DFT results

[MACE-MPA-0 (machine-learned potential)] Na6O2BrI in P4/mmm: unit cell volume (10 atoms) = 210.7 Å³
[DFT (PBEsol)] calcium magnesium zinc selenide (CaMgZn2Se4) in Pm: unit cell volume = 203.7 Å³, number of formula units Z = 1
[SG4] TaGaO2 in R-3m: unit cell volume (hexagonal axes) = 151.7 Å³, number of atoms in the cell = 12
[SevenNet-0 (machine-learned potential)] γ′-trinickel aluminide in Pm-3m: unit cell volume = 44.98 Å³, number of atoms in the cell = 4
[HSE06 hybrid DFT] potassium terbium niobium oxide (K2TbNb5O15) in P4/mbm: unit cell volume = 609.0 Å³, number of formula units Z = 2
[MACE-MPA-0+D3(BJ) (machine-learned potential)] SnIn2Si3O11 in P1: unit cell volume (17 atoms) = 236.7 Å³
[PET-MAD-S 1.6 (machine-learned potential)] Ta2NbWO6 in R3: unit cell volume (hexagonal axes, 30 atoms) = 340.3 Å³
[optB88-vdW] BiCsGeS4 in P21/c: unit cell volume = 803.6 Å³, number of formula units Z = 4, volume per atom = 28.70 Å³
[r2SCAN meta-GGA] Gd2Si3O9 in P63/mcm: unit cell volume (28 atoms) = 383.3 Å³, volume per atom = 13.69 Å³
[DFT (PBEsol)] Ba-Sr-Ir compound BaSrIr2 in Pmc21: unit cell volume = 226.5 Å³, number of formula units Z = 2
[r2SCAN meta-GGA] rutile SnO2 in P42/mnm: unit cell volume = 72.54 Å³, number of atoms in the cell = 6
[PET-OMat-S (machine-learned potential)] In2Mg2Ag2TeSe5 in P1: unit cell volume (12 atoms) = 352.7 Å³, volume per atom = 29.39 Å³
[PET-MAD-S 1.6 (machine-learned potential)] Mg-Cd compound Mg3Cd2 in C2/m: unit cell volume (10 atoms) = 223.6 Å³, volume per atom = 22.36 Å³
[r2SCAN meta-GGA] potassium barium ruthenium oxide (KBa3RuO6) in R-3c: unit cell volume (hexagonal axes) = 1114 Å³, number of atoms in the cell = 66, volume per atom = 16.88 Å³
[r²SCAN+U] Li3Cr2P2O8F2 in P-1: unit cell volume (17 atoms) = 180.2 Å³
[r²SCAN+rVV10] Sn2Se3Te in P3m1: unit cell volume (6 atoms) = 167.3 Å³
[HSE06 hybrid DFT] thallium silicide (Tl6Si5) in R-3c: unit cell volume (hexagonal axes) = 1684 Å³, number of atoms in the cell = 66
[r2SCAN meta-GGA] RbSbO2 in C2/c: unit cell volume (Z = 4) = 336.7 Å³, volume per atom = 21.05 Å³
[PET-OMAD-S (machine-learned potential)] tungsten dinitride in Fd-3m: unit cell volume (24 atoms) = 621.8 Å³
[r²SCAN+U+rVV10] copper vanadium molybdenum oxide (CuVMoO6) in P-1: unit cell volume = 205.2 Å³, number of formula units Z = 2, volume per atom = 11.40 Å³
[MACE-MPA-0 (machine-learned potential)] titanium nickel arsenide (Ti2NiAs) in P21/m: unit cell volume = 118.2 Å³, number of atoms in the cell = 8
[DFT (PBEsol)] TlAlSb2 in P-4m2: unit cell volume (Z = 1) = 131.2 Å³, volume per atom = 32.79 Å³
[DFT (PBEsol)] O3-type VNaS2 (remark: not the ground state): unit cell volume (hexagonal axes, Z = 3) = 209.7 Å³
[r2SCAN meta-GGA] 12H AlON polytypoid (Al6O3N4) in P63/mmc: unit cell volume = 257.1 Å³, number of atoms in the cell = 26, volume per atom = 9.890 Å³